DFT results

Zr3Bi on amorphous Al2O3 / r2SCAN with HSE06 band edges (remark: a learned potential made the glass; doubtful) / p-type Schottky barrier height: 4.77 eV
Ag2BeSiTe4(110) surface (I-4) / r2SCAN+rVV10 / γ_surf: 0.6 J/m^2